DFT results

r2SCAN+rVV10 run on C4H12CuN2O4 (P21/c, #14) finished: energy above hull (E_hull) = 79 meV/atom, cohesive energy = 4.23 eV/atom, volumetric mass density = 1.94 g/cm3
r2SCAN+rVV10 run on Mg2ZnCl6 (P-31m, #162) finished: energy above hull (E_hull) = 9 meV/atom, cohesive energy = 3.42 eV/atom, volumetric mass density = 2.78 g/cm3